When cubic Ag1 Ga1 Ir1 Ti1 (space group F4̄3m) is calculated with DFT-LDA, the cell volume V is 235.6 Å³ and the number of atoms in the cell is 16.
When Rb2NbF6 (space group P-3m1) is calculated with DFT (PBE), the cell volume V (Z = 1) is 163.9 Å³.
When tetragonal Ca4 Hg1 O5 (space group I4/m) is calculated with TPSSh, the unit cell volume is 279.8 Å³, the number of atoms in the cell is 20 and the volume per atom is 13.99 Å³.
When trigonal In1 Ni2 Pd1 Sb1 (space group P3m1) is calculated with r2SCAN+rVV10, the unit-cell volume (Z = 1) is 80.73 Å³.